| crystal | symmetry | functional | isochoric heat capacity (50 K) [J/(mol K)] | isochoric heat capacity (100 K) [J/(mol K)] | isochoric heat capacity (200 K) [J/(mol K)] | isochoric heat capacity (298 K) [J/(mol K)] | isochoric heat capacity (600 K) [J/(mol K)] | isochoric heat capacity (1000 K) [J/(mol K)] |
|---|---|---|---|---|---|---|---|---|
| MnCrF₄ | P2₁/c | r2SCAN+U | 27.6 | 67.8 | 112.2 | 129.6 | 144.0 | 147.6 |
| K₂Mn₃Te₄ | Ibam | r2SCAN+rVV10 | 111.6 | 176.4 | 209.7 | 217.8 | 222.3 | 224.1 |
| Mn4Nb2O9 | P-3c1 | r2SCAN+U | 42 | 128 | 242 | 297 | 351 | 364 |
| Ba3Sr2CaO6 | C2/m | DFT (r2SCAN) | 76 | 169 | 248 | 274 | 293 | 296 |